Simulation summary

Crystal & Space group & Method & Single-crystal elastic constant C46 [GPa] \\
\hline
NiAu$_2$F$_8$ & C2, No. 5 & r2SCAN+U+rVV10 & -6.8 \\